Formula & Space group & Theory & Remark & Result \\
\hline
LaTi₂Zn₄ & I4/mmm & SOGGA & - & volume of the unit cell (Z = 2) 239.5 Å³; volume per atom 17.11 Å³ \\
La₂Zn₅Si₃ & P4mm & PBEsol & - & cell volume V 180.7 Å³; number of atoms in the cell 10 \\
TaNb & Cmmm & r2SCAN & - & cell volume 72.26 Å³; number of atoms in the cell 4 \\
Hf₂WPd & P4/mmm & r2SCAN & - & unit-cell volume 72.59 Å³; number of atoms in the cell 4 \\
SnSi2Ge3 & P3m1 & optB88-vdW & - & cell volume V 296.2 Å³; number of formula units Z 2; volume per atom 24.68 Å³ \\
CeRuPO & P4/nmm & r2SCAN & - & unit-cell volume (Z = 2) 129.8 Å³ \\
Cs₃Sn₂Br₉ & P3̄m1 & r2SCAN+rVV10 & - & conventional cell volume (Z = 2) 1011 Å³ \\
LaAuO₃ & Pm3̄m & SevenNet-l3i5 (machine-learned potential) & - & unit-cell volume 71.76 Å³; number of formula units Z 1 \\
FeSO₄ (ferrous sulfate) & Pmn2₁ & SevenNet-l3i5 (machine-learned potential) & not the ground state & unit cell volume (12 atoms) 140.9 Å³ \\
MgZnO₂ & P4/mmm & PBEsol & - & unit-cell volume 38.17 Å³; number of formula units Z 1; volume per atom 9.542 Å³ \\
HfV4N5 & Immm & PBEsol & - & conventional cell volume (20 atoms) 183.1 Å³; volume per atom 9.153 Å³ \\
zinc-blende SiGe & - & PBEsol & - & unit cell volume 171.6 Å³; number of atoms in the cell 8; volume per atom 21.45 Å³ \\
In6Sn & C2/m & MACE-MPA-0 (machine-learned potential) & doubtful: it relaxed to a cell whose proportions differ from the given one's by over 8% & cell volume 382.6 Å³; number of atoms in the cell 14; volume per atom 27.33 Å³ \\
Sc₆CoTe₂ & P6̄2m & LDA & - & unit cell volume 181.6 Å³; number of formula units Z 1 \\
TiPt8 & I4/mmm & r2SCAN & - & volume of the conventional unit cell 272.7 Å³; number of formula units Z 2 \\
C2H4O3Se & P-1 & r2SCAN+D4 & - & unit cell volume (20 atoms) 214.2 Å³ \\
Ga₅N₄Sb & I4̄m2 & HSE06 & - & conventional cell volume 288.7 Å³; number of atoms in the cell 20 \\
AgAlSiO₄ & P6₃ & HSE06 & - & unit-cell volume (42 atoms) 772.4 Å³ \\
Ga₂PAs & P4̄m2 & LDA & - & unit cell volume 167.4 Å³; number of atoms in the cell 8 \\
GeSiO₄ & I4̄ & PBEsol & - & volume of the unit cell 185.6 Å³; number of formula units Z 2 \\
Y₁₆CuRu₁₅O₄₈ & P1̄ & r2SCAN & - & conventional cell volume (Z = 1) 914.4 Å³ \\
CeCu2Si2 & I4/mmm & optB86b-vdW & - & cell volume V (Z = 2) 162.1 Å³ \\
Li₂MnTeSe & I2₁2₁2₁ & r2SCAN & - & cell volume (20 atoms) 470.2 Å³ \\
La2YScO6 & P3m1 & PBEsol & - & unit cell volume (Z = 1) 140.8 Å³ \\
rhombohedral bismuth selenide & R3̄m & PBE+D3(BJ) & - & conventional cell volume (hexagonal axes) 422.2 Å³; number of formula units Z 3 \\
La₃Os₂N₆ & I4/mmm & r2SCAN & - & unit cell volume (22 atoms) 307.1 Å³ \\
InGaTe2 & R3m & PBE+D3(BJ) & - & cell volume V (hexagonal axes) 389.6 Å³; number of formula units Z 3 \\
Fe₄Rh₃Ir₉ & P4/mmm & r2SCAN & - & unit cell volume 219.2 Å³; number of atoms in the cell 16 \\
beta-tin silicon & - & GFN1-xTB (tight binding) & - & unit cell volume (4 atoms) 67.25 Å³ \\
NiTe2 & Pa-3 & r2SCAN & - & unit cell volume 261.7 Å³; number of formula units Z 4; volume per atom 21.81 Å³ \\
CaMn₂Ge₂ & I4/mmm & r2SCAN & - & unit cell volume (Z = 2) 189.1 Å³; volume per atom 18.91 Å³ \\
Ca₂CdSb₂ & Cmc2₁ & r2SCAN & - & volume of the conventional unit cell (20 atoms) 600.1 Å³ \\